At the r2SCAN+rVV10 level, Br2Cl6Tl3U (C2/m) shows a total spin moment of 1.00 μB per formula unit.
According to r2SCAN+rVV10, FH2O2Y (Pmmn) has a total spin moment of 0.00 μB per formula unit.
At the r2SCAN level, CoCu3Ni (Imm2) (remark: another spin order may be lower) shows a total spin moment of 2.42 μB per formula unit.
At the r2SCAN+rVV10 level, RbSb2 (C2/m) shows a total spin moment of 0.00 μB per formula unit.
At the HSE06 level, AcCrS3 (Pnma) shows a total spin moment of 0.00 μB per formula unit.
At the PBEsol level, Sr2FeMoO6 (Fm-3m) shows a total spin moment of 4.0 μB per formula unit.
According to r2SCAN+rVV10, CrTc2O8 (C2/m) has a total spin moment of 0.00 μB per formula unit.
According to r2SCAN, Ag3LiO6Ru2 (C2/m) has a total spin moment of 4.00 μB per formula unit.
According to PBEsol, Co5Fe6Mn (Pmmm) (remark: another spin order may be lower) has a total spin moment of 26.14 μB per formula unit.
According to r2SCAN, CdS3SeZn3 (Cm) has a total spin moment of 0.00 μB per formula unit.
At the r2SCAN level, PdSb3Zr5 (P63/mcm) shows a total spin moment of 0.00 μB per formula unit.
At the TM level, Ti2NiF9 (P-3m1) (remark: another spin order may be lower) shows a total spin moment of 2.74 μB per formula unit.
According to PBEsol, Co3Cu7 (Cm) (remark: another spin order may be lower) has a total spin moment of 4.59 μB per formula unit.
According to PW91, As2Cl2CrZn3 (Cmm2) (remark: another spin order may be lower) has a total spin moment of 4.00 μB per formula unit.
At the r2SCAN level, NbCo2Pt (P4/mmm) shows a total spin moment of 0.9 μB per formula unit.
At the r2SCAN level, Sc2TiZr4 (R3m) shows a total spin moment of 0.45 μB per formula unit.
At the HSE06 level, FeO4Ta (Cmmm) (remark: not the ground state) shows a total spin moment of 5.00 μB per formula unit.
According to r2SCAN, NSc3Zr5 (P3m1) (remark: the magnetic order is undecided) has a total spin moment of 1.48 μB per formula unit.
According to r2SCAN, BNTi2 (R-3m) has a total spin moment of 0.00 μB per formula unit.
At the r2SCAN level, Na2Li2Sr2CaSi2N6 (Cm) shows a total spin moment of 0.00 μB per formula unit.
At the r2SCAN+rVV10 level, Ba2CdZnTe4 (I-42m) shows a total spin moment of 0.00 μB per formula unit.
According to r2SCAN, Fe2Ir3Rh (Cmcm) has a total spin moment of 0.00 μB per formula unit.
According to WC, Co3Fe5Pd2 (P4/mmm) (remark: another spin order may be lower) has a total spin moment of 19.37 μB per formula unit.
According to HSE06, As2CaMg2 (P-3m1) has a total spin moment of 0.00 μB per formula unit.